{"formula": "Au₂PdMn", "sg": "P4/mmm, #123", "xc": "r²SCAN", "imaginary part of the dielectric constant due to interband transitions at 0.5 eV": 36, "imaginary part of the dielectric constant due to interband transitions at 0.75 eV": 36, "imaginary part of the dielectric constant due to interband transitions at 1 eV": 42, "imaginary part of the dielectric constant due to interband transitions at 1.25 eV": 35, "imaginary part of the dielectric constant due to interband transitions at 1.5 eV": 31, "imaginary part of the dielectric constant due to interband transitions at 2 eV": 21}